Simulation summary

crystal & space group & system & functional & remark & result & experimental value \\
\hline
CsYSeS & P$\bar{3}$m1 & - & r2SCAN+rVV10 & - & sulfur 3p band centre (filled states only, valence band top at zero) -1.83 eV & - \\
BaCdAsF & P4/nmm & - & r2SCAN+SOC & - & intrinsic Seebeck coefficient at 600 K -464 μV K⁻¹; intrinsic Seebeck coefficient at 900 K -299 μV K⁻¹ & - \\
La$_6$RuSb$_2$ & P$\bar{6}$2m & - & r2SCAN+rVV10 & - & mean net atomic charge of La from Bader analysis 0.93 e; mean net atomic charge of Ru from Bader analysis -2.02 e; mean net atomic charge of Sb from Bader analysis -1.78 e & - \\
Cs2MoOF5 & I4mm & - & SevenNet-l3i5+D3(BJ) (machine-learned potential) & without LO-TO splitting & ω$_{max}$(Γ) 939 cm⁻¹ & - \\
Ca$_3$SeS$_2$(10$\bar{1}$2) & P$\bar{3}$m1 & Ca$_3$SeS$_2$-terminated, with Ca$_3$SeS$_2$ beneath, from the bulk band edges & r²SCAN & - & surface ionization potential (IP) 4.89 eV & - \\
Ba3Sc2O5Se & P4/mmm & - & r²SCAN & - & conduction-band Fröhlich electron–phonon coupling constant 2.46; polaron binding energy for electrons 120 meV; polaron effective mass m*$_p$ (electron) 1.0 m_e; ⟨ħω_LO⟩ 47 meV & - \\
Ta$_3$V$_2$C$_5$(100) & C2/m & 17.7 Å film & r2SCAN+SOC & doubtful: it includes the strain energy of another functional's geometry & surface energy γ 3.32 J/m2 & - \\
chalcocyanite (copper sulfate) & - & - & r2SCANh & - & Cu spin magnetic moment m$_s$ 0.77 Bohr magnetons & ordered moment 0.83 μB (for Cu, 4.2 K) \\
Pd$_6$PtGa & P4/mmm & - & r²SCAN & - & calculated fundamental gap including spin–orbit effects 0.00 eV & - \\
Mo$_2$InGaO$_6$ & Pm & - & PBEsol+SOC & - & calculated band gap 0.00 eV & - \\
Ruddlesden-Popper Sr$_3$Fe$_2$O$_7$ & - & - & r2SCAN+U & - & logarithmic derivative of the magnetic moment with respect to volume 0.19; incompressibility K 138 GPa & - \\
RaSr$_2$OsO$_6$(O$_2$) & P2/m & - & r²SCAN & - & atomic volume 14.1 A^3/atom & - \\
Ca$_2$MnPt$_3$Ga$_4$ & P$\bar{4}$m2 & - & r²SCAN & - & DOS at the Fermi level 0.47 per eV per atom & - \\
AlV$_3$O$_6$ & C2 & - & r2SCAN+U & - & saturation magnetisation μ_0M_s 0.22 T & - \\
Cu$_6$MnWSe$_8$ & P$\bar{4}$m2 & - & r²SCAN & - & saturation magnetisation μ_0M_s 0.10 T; electron spin polarisation at ε$_F$ 100 % & - \\
Zr3VTe8 & R-3m & sheet, 1 layer & rVV10 & - & net magnetic moment μ 0.14 μ_B/atom & - \\
cubic ruthenium ditelluride & - & - & r2SCAN+SOC & The undoped crystal's own electrons and holes change the coefficient by 10 μV/K or more up to 10¹⁸ per cm³ at 300 K, up to 10²⁰ at 600 K and up to 10²¹ at 900 K, and the second set's often at heavier doping and lower temperature too. Those values, of which some even have their sign reversed, hang on the gap, and on giving electrons and holes the same relaxation time. r2SCAN usually makes a gap too narrow. HSE06 gives these bands a gap of 0.72 eV & thermoelectric power of the undoped crystal at 300 K with density-of-states scattering -395 μV K⁻¹; thermoelectric power of the undoped crystal at 600 K with density-of-states scattering -177 μV K⁻¹; thermoelectric power of the undoped crystal at 900 K with density-of-states scattering -119 μV K⁻¹ & - \\
Ni2Pd6Au & C2/m & - & r²SCAN & - & minimum Ni–Ni interatomic distance 2.58 Å; shortest Ni–Pd bond length 2.59 Å; shortest Pd–Au bond length 2.78 Å & - \\
Mg2HfPd3 & Cmmm & - & r²SCAN & - & unscreened intraband plasma energy 5.27 eV; minimum unscreened ħω_p over polarizations 5.10 eV; energy of the lowest plasmon mode 12.29 eV; localized surface plasmon resonance quality factor −ε$_1$/ε$_2$ at 633 nm 0.75; α$_s$ (opaque sample) 36 %; visible light transmittance of a 10 nm film 44 % & - \\
Ca3SiO & Pnma & B on Si's site, in the growth that favours it most & r2SCAN with HSE06 band edges & - & formation energy (E$_F$ = E$_g$/2) 2.06 eV & - \\
Fr$_2$Zn$_3$F$_8$ & C2/m & - & r2SCAN shifted to the HSE06 gap & - & photon energy at which the direct absorption coefficient reaches 1 μm⁻¹ 7.32 eV; calculated optical absorption onset relative to E$_g$ 1.13 eV; photon energy at which the direct absorption coefficient reaches 10 μm⁻¹ 8.22 eV; α$_{direct}$ at λ = 589 nm 0.00 per μm; ideal PCE at 0.5 μm absorber thickness (direct transitions only) 0.0 % & - \\
SrOs$_2$F$_{11}$ & I4/mcm & - & r²SCAN & - & hole effective mass in the ab plane 6.5 m_e & - \\
Ag5InSn & C2/c & Al substituting for In, 1 in 4 & OFR2 & doubtful: it includes the strain energy of another functional's geometry & substitution energy -0.02 eV & - \\
rhombohedral BaTiO3 & R3m & interstitial Ba & r2SCAN with HSE06 band edges & - & unpaired electron number in the q = +2 state 0.00; unpaired electron number in the q = +1 state 1 & - \\